## tetragonal As1 Cl5 Tl2 (I4mm)
r2SCAN+rVV10 results
electrons per atom (filled shells, Tl 6s): 2.0
band centre from the valence band top (filled shells, Tl 6s): -3.06 eV
electrons per atom (filled shells, Tl 6p): 0.7
electrons per atom (filled shells, As 4s): 1.9
band centre from the valence band top (filled shells, As 4s): -9.21 eV
electrons per atom (filled shells, As 4p): 2.3

## orthorhombic B2 Nb2 Ru5 Zr1 (Cmmm)
r2SCAN results
electrons per atom (filled shells, B 2p): 2.4
band centre from the Fermi level (filled shells, B 2p): -4.40 eV